First-principles data

2H-MoSSe, isolated sheet, layer count 4
functional: r2SCAN+D3(BJ)
energy of cleavage: 0.54 J m⁻²

Na7O24Si4U5 (space group No. 2)
functional: r2SCAN+U
distance to the convex hull: 0.0 meV per atom
D_calc: 5.52 g/cm³

Y4AsS3 (space group Pm-3m)
functional: DFT-r2SCAN
average atomic basin volume of yttrium from Bader analysis: 15.4 Å^3
average atomic basin volume of arsenic from Bader analysis: 31.7 Å^3
average atomic basin volume of sulfur from Bader analysis: 27.7 Å^3

RhSi2SrZn (space group No. 119)
functional: DFT-r2SCAN
PDOS(EF) of strontium 4d orbitals per eV per atom of Sr: 0.47
PDOS(EF) of rhodium 4d orbitals per eV per atom of Rh: 0.88
PDOS(EF) of zinc 3d orbitals per eV per atom of Zn: 0.025
PDOS(EF) of silicon 3p orbitals per eV per atom of Si: 0.44